Computed values

When Sc2STe2 (Cm) is calculated with r2SCAN+D3(BJ), the unit-cell volume is 535.4 Å³ and the number of formula units Z is 4. When Fe₇Mn (P2/m) is calculated with PET-OMat-S (machine-learned potential), the unit-cell volume is 90.17 Å³, the number of formula units Z is 1 and the volume per atom is 11.27 Å³. When Al₂NP (P3m1) is calculated with PET-OMat-S (machine-learned potential), the unit-cell volume is 61.00 Å³, the number of atoms in the cell is 4 and the volume per atom is 15.25 Å³. We ran MACE-MPA-0+D3(BJ) (machine-learned potential) on KBiO3 (R-3c) and found that its unit-cell volume (hexagonal axes, Z = 6) is 458.9 Å³. When Ba₅CuO₁₃P₃ (P6₃/m) is calculated with DFT-HSE06, the unit-cell volume (44 atoms) is 710.2 Å³ and the volume per atom is 16.14 Å³. We ran r2SCANh on tetragonal diiron boride and found that its unit-cell volume (12 atoms) is 111.0 Å³. We ran DFT-r2SCAN on indium manganite (R3m) and found that its unit-cell volume (hexagonal axes, 15 atoms) is 172.9 Å³. We ran WC on diamond cubic Si (Fd-3m) and found that its unit-cell volume (8 atoms) is 160.8 Å³ and its volume per atom is 20.10 Å³. When CrAlSbO₆ (P4̄2₁m) is calculated with DFT-r2SCAN, the unit-cell volume is 179.1 Å³, the number of formula units Z is 2 and the volume per atom is 9.950 Å³. When CuRh₅Ni₄ (P4/mmm) is calculated with DFT-PBEsol, the unit-cell volume (Z = 1) is 121.2 Å³ and the volume per atom is 12.12 Å³. When Ti4Ni2Si3Ge (Amm2) is calculated with DFT-r2SCAN, the unit-cell volume is 279.7 Å³, the number of formula units Z is 2 and the volume per atom is 13.98 Å³. When Al₄InP₃As₂ (R3m) is calculated with GFN1-xTB (tight binding), the unit-cell volume (hexagonal axes) is 672.6 Å³, the number of formula units Z is 3 and the volume per atom is 22.42 Å³. When Au₂Ti₃C₂ (R3̄m) is calculated with DFT-r2SCAN, the unit-cell volume (hexagonal axes, 21 atoms) is 282.2 Å³. We ran r2SCAN+rVV10 on AlPt₆Tb₂ (C2/m) and found that its unit-cell volume is 319.9 Å³, its number of atoms in the cell is 18 and its volume per atom is 17.77 Å³. When Co2Ni3 (I4/mmm) is calculated with DFT-PBEsol (remark: doubtful: it relaxed to a cell whose proportions differ from the given one's by over 8%), the unit-cell volume is 103.9 Å³ and the number of formula units Z is 2. We ran DFT-r2SCAN on CrGaPtO₆ (P4₂nm) and found that its unit-cell volume (18 atoms) is 180.5 Å³. We ran DFT (LDA) on Sn3GeSe4 (Cm) and found that its unit-cell volume is 398.0 Å³ and its number of atoms in the cell is 16. When CoAsO₄ (P3₁21) is calculated with r2SCAN+U, the unit-cell volume is 258.8 Å³, the number of formula units Z is 3 and the volume per atom is 14.38 Å³. When Ga₄CdAs₂Se₄ (C222) is calculated with r2SCAN+rVV10, the unit-cell volume (22 atoms) is 537.9 Å³ and the volume per atom is 24.45 Å³. We ran DFT-PBEsol on HfZr2TiO8 (Cmm2) and found that its unit-cell volume is 288.5 Å³, its number of formula units Z is 2 and its volume per atom is 12.02 Å³. We ran DFT-PBE on SrLi₄Se₂Br₂ (P4/mmm) and found that its unit-cell volume (9 atoms) is 234.8 Å³ and its volume per atom is 26.09 Å³. When GaInPSb (P3m1) is calculated with DFT-PBEsol, the unit-cell volume is 107.9 Å³, the number of formula units Z is 1 and the volume per atom is 26.98 Å³. We ran r2SCAN+D3(BJ)-ATM on L21 InPd₂Zr and found that its unit-cell volume is 282.4 Å³ and its number of atoms in the cell is 16. We ran WC on Hf₂SrBa₃S₈ (C2) and found that its unit-cell volume is 817.0 Å³ and its number of formula units Z is 2. When SrCoPdO6 (P-31m) is calculated with DFT-r2SCAN, the unit-cell volume (Z = 2) is 235.1 Å³. We ran Stillinger-Weber (force field) on ZnTe (P42/mnm) and found that its unit-cell volume (8 atoms) is 250.6 Å³. We ran MACE-MPA-0 (machine-learned potential) on TiAlSi (Pm) and found that its unit-cell volume is 90.01 Å³ and its number of atoms in the cell is 6. We ran PET-MAD-S 1.6+D3(BJ) (machine-learned potential) on AlSc₂N₃ (Immm) and found that its unit-cell volume is 122.6 Å³ and its number of formula units Z is 2. We ran DFT-r2SCAN on SnCu₅La (Pnma) and found that its unit-cell volume is 450.5 Å³ and its number of atoms in the cell is 28. We ran r2SCAN+rVV10 on VSe2 (Cmce) and found that its unit-cell volume (Z = 8) is 496.1 Å³. When ZnHf (Pm3̄m) is calculated with DFT (LDA), the unit-cell volume (Z = 1) is 33.40 Å³. We ran DFT-r2SCAN on Zr₃Sc₂H₄S₂ (I4/mmm) and found that its unit-cell volume is 306.2 Å³ and its number of atoms in the cell is 22.